According to r2SCAN+rVV10 with HSE06 band edges, Lu2O3(100) on Zr3GeO8(001) has a VBO (Lu2O3 − Zr3GeO8) of 0.804 eV and a CBO (Lu2O3 − Zr3GeO8) of 0.805 eV.

According to r2SCAN+rVV10 with HSE06 band edges, F-43m SiGe(110) on F-43m AlP(110) (remark: not checked against measurements) has a VBO (SiGe − AlP) of 1.65 eV.